First-principles data

CHf4Mg2N [P-3m1, trigonal]; PET-OMAD-S (machine-learned potential); cell volume V: 137.8 Å³; number of atoms in the cell: 8; volume per atom: 17.23 Å³
Na3PO4 [P-43n]; r2SCAN meta-GGA; cell volume V: 204.3 Å³; number of atoms in the cell: 16
AgBiIn2 [R3m, rhombohedral]; DFT (PBEsol); volume of the unit cell (hexagonal axes): 313.8 Å³; number of atoms in the cell: 12; volume per atom: 26.15 Å³
As2S6TiTl2 [P-3, trigonal]; PW91; conventional cell volume: 277.7 Å³; number of atoms in the cell: 11
O8Sr3V2 [R-3m, rhombohedral]; DFT (PBEsol); volume of the conventional unit cell (hexagonal axes): 538.2 Å³; number of atoms in the cell: 39; volume per atom: 13.80 Å³
Na2O2 [Pa-3, cubic]; r2SCAN meta-GGA; unit-cell volume (Z = 4): 214.7 Å³
beta-GaHO2 [Pmn21, orthorhombic]; r2SCAN+rVV10; volume of the conventional unit cell: 62.40 Å³; number of formula units Z: 2
Co6Ge6V [P6/mmm, hexagonal]; DFT (PBEsol); volume of the unit cell: 160.4 Å³; number of atoms in the cell: 13
FeV5W4 [P4/mmm, tetragonal]; r2SCAN meta-GGA; unit cell volume (10 atoms): 141.1 Å³
Be2Li6O5 [P-1, triclinic]; r2SCAN meta-GGA; volume of the conventional unit cell (Z = 2): 216.3 Å³; volume per atom: 8.320 Å³
CdSn3S4 [P4/mmm]; r2SCAN+SOC; conventional cell volume: 188.2 Å³; number of formula units Z: 1
AsTi [F-43m, cubic]; PET-OMat-S (machine-learned potential); cell volume: 190.9 Å³; number of atoms in the cell: 8
AlO5RuSr [C2/c, monoclinic]; r2SCAN meta-GGA; conventional cell volume: 403.8 Å³; number of atoms in the cell: 32
Pb4MgS3Se2 [I4mm]; r2SCAN meta-GGA; unit cell volume: 527.6 Å³; number of formula units Z: 2
INaO6Pb2 [Fm-3m, cubic]; r2SCAN meta-GGA; unit cell volume (40 atoms): 544.4 Å³
ClGeH3 [Cmc21, orthorhombic]; DFT-LDA; conventional cell volume: 267.7 Å³; number of atoms in the cell: 20